First-principles data

compound & space group & theory & remark & net magnetic moment [μB per formula unit] \\
\hline
IrVO$_5$ & C2/c & DFT-r2SCAN & - & 0.00 \\
MgPt$_4$NiPd$_3$ & Fmm2 & DFT-HSE06 & another spin order may be lower & 2.28 \\